DFT results

Au4HfY [P4/mmm] | r²SCAN | imaginary part of the dielectric constant due to interband transitions at 0.5 eV: 16 | imaginary part of the dielectric constant due to interband transitions at 0.75 eV: 13 | imaginary part of the dielectric constant due to interband transitions at 1 eV: 15 | imaginary part of the dielectric constant due to interband transitions at 1.25 eV: 22 | imaginary part of the dielectric constant due to interband transitions at 1.5 eV: 20 | imaginary part of the dielectric constant due to interband transitions at 2 eV: 21
PuUN2 [R-3m] | r²SCAN | imaginary part of the dielectric constant due to interband transitions at 3 eV: 6.6 | imaginary part of the dielectric constant due to interband transitions at 5 eV: 8.9
Rh2TiAl [I4/mmm] | r²SCAN | imaginary part of the dielectric constant due to interband transitions at 3 eV: 21 | imaginary part of the dielectric constant due to interband transitions at 5 eV: 11
GaCuNiSc [F-43m] | r²SCAN | imaginary part of the dielectric constant due to interband transitions at 3 eV: 8.7 | imaginary part of the dielectric constant due to interband transitions at 5 eV: 9.7
MoAs2S [C2/m] | r²SCAN | imaginary part of the dielectric constant due to interband transitions at 0.5 eV: 8.3 | imaginary part of the dielectric constant due to interband transitions at 0.75 eV: 14 | imaginary part of the dielectric constant due to interband transitions at 1 eV: 17 | imaginary part of the dielectric constant due to interband transitions at 1.25 eV: 13 | imaginary part of the dielectric constant due to interband transitions at 1.5 eV: 12 | imaginary part of the dielectric constant due to interband transitions at 2 eV: 11
Pt4Pd5 [I4/mmm] | r²SCAN | imaginary part of the dielectric constant due to interband transitions at 3 eV: 9.0 | imaginary part of the dielectric constant due to interband transitions at 5 eV: 4.6
InAg2Mg [P6_3/mmc] | r²SCAN | imaginary part of the dielectric constant due to interband transitions at 3 eV: 15 | imaginary part of the dielectric constant due to interband transitions at 5 eV: 2.2
Ni9Fe2Cr [P4/mmm] | r²SCAN | imaginary part of the dielectric constant due to interband transitions at 0.5 eV: 54 | imaginary part of the dielectric constant due to interband transitions at 0.75 eV: 70 | imaginary part of the dielectric constant due to interband transitions at 1 eV: 40 | imaginary part of the dielectric constant due to interband transitions at 1.25 eV: 45 | imaginary part of the dielectric constant due to interband transitions at 1.5 eV: 43 | imaginary part of the dielectric constant due to interband transitions at 2 eV: 32
Al7Ag2Ba3 [R-3m] | r²SCAN | imaginary part of the dielectric constant due to interband transitions at 0.5 eV: 67 | imaginary part of the dielectric constant due to interband transitions at 0.75 eV: 46 | imaginary part of the dielectric constant due to interband transitions at 1 eV: 32 | imaginary part of the dielectric constant due to interband transitions at 1.25 eV: 31 | imaginary part of the dielectric constant due to interband transitions at 1.5 eV: 27 | imaginary part of the dielectric constant due to interband transitions at 2 eV: 21
Ca2Rh3Bi [R-3m] | r²SCAN | imaginary part of the dielectric constant due to interband transitions at 0.5 eV: 104 | imaginary part of the dielectric constant due to interband transitions at 0.75 eV: 43 | imaginary part of the dielectric constant due to interband transitions at 1 eV: 43 | imaginary part of the dielectric constant due to interband transitions at 1.25 eV: 32 | imaginary part of the dielectric constant due to interband transitions at 1.5 eV: 28 | imaginary part of the dielectric constant due to interband transitions at 2 eV: 13
BiCa2Sb [R3m] | r2SCAN+rVV10 | imaginary part of the dielectric constant due to interband transitions at 3 eV: 9.3 | imaginary part of the dielectric constant due to interband transitions at 5 eV: 7.0
Ga2Au2MgY [P-3m1] | r²SCAN | imaginary part of the dielectric constant due to interband transitions at 0.5 eV: 37 | imaginary part of the dielectric constant due to interband transitions at 0.75 eV: 38 | imaginary part of the dielectric constant due to interband transitions at 1 eV: 41 | imaginary part of the dielectric constant due to interband transitions at 1.25 eV: 18 | imaginary part of the dielectric constant due to interband transitions at 1.5 eV: 14 | imaginary part of the dielectric constant due to interband transitions at 2 eV: 7.9
Nb2W6Mo3 [C2/m] | r²SCAN | imaginary part of the dielectric constant due to interband transitions at 3 eV: 20 | imaginary part of the dielectric constant due to interband transitions at 5 eV: 23
Pd4Se [P-42_1c] | r²SCAN | imaginary part of the dielectric constant due to interband transitions at 0.5 eV: 78 | imaginary part of the dielectric constant due to interband transitions at 0.75 eV: 51 | imaginary part of the dielectric constant due to interband transitions at 1 eV: 42 | imaginary part of the dielectric constant due to interband transitions at 1.25 eV: 30 | imaginary part of the dielectric constant due to interband transitions at 1.5 eV: 23 | imaginary part of the dielectric constant due to interband transitions at 2 eV: 17
Ni5Fe [Cmmm] | r²SCAN | imaginary part of the dielectric constant due to interband transitions at 3 eV: 13 | imaginary part of the dielectric constant due to interband transitions at 5 eV: 4.6
Mg2Nb2Ir3 [R-3m] | r²SCAN | imaginary part of the dielectric constant due to interband transitions at 3 eV: 19 | imaginary part of the dielectric constant due to interband transitions at 5 eV: 13
Sr2Pt2Cd [Immm] | r²SCAN | imaginary part of the dielectric constant due to interband transitions at 3 eV: 7.8 | imaginary part of the dielectric constant due to interband transitions at 5 eV: 5.1
Bi2Pd3Se [C2/c] | r²SCAN | imaginary part of the dielectric constant due to interband transitions at 3 eV: 13 | imaginary part of the dielectric constant due to interband transitions at 5 eV: 6.4
Cu4Lu3Si4 [Immm] | r²SCAN | imaginary part of the dielectric constant due to interband transitions at 3 eV: 16 | imaginary part of the dielectric constant due to interband transitions at 5 eV: 9.4
Ga2Mg2Ca2Ba [R-3m] | r²SCAN | imaginary part of the dielectric constant due to interband transitions at 3 eV: 13 | imaginary part of the dielectric constant due to interband transitions at 5 eV: 3.7
Ni2La3O7-2222 [Cmcm] | r2SCAN+U | imaginary part of the dielectric constant due to interband transitions at 3 eV: 0.68 | imaginary part of the dielectric constant due to interband transitions at 5 eV: 1.7
Zn3Ag2Mg4 [P-3m1] | r²SCAN | imaginary part of the dielectric constant due to interband transitions at 3 eV: 6.3 | imaginary part of the dielectric constant due to interband transitions at 5 eV: 1.5
BiZnPd6Ba2 [C2/m] | r²SCAN | imaginary part of the dielectric constant due to interband transitions at 0.5 eV: 38 | imaginary part of the dielectric constant due to interband transitions at 0.75 eV: 29 | imaginary part of the dielectric constant due to interband transitions at 1 eV: 29 | imaginary part of the dielectric constant due to interband transitions at 1.25 eV: 22 | imaginary part of the dielectric constant due to interband transitions at 1.5 eV: 19 | imaginary part of the dielectric constant due to interband transitions at 2 eV: 21
Zr2Ir4Zn3 [C2/m] | r²SCAN | imaginary part of the dielectric constant due to interband transitions at 3 eV: 18 | imaginary part of the dielectric constant due to interband transitions at 5 eV: 12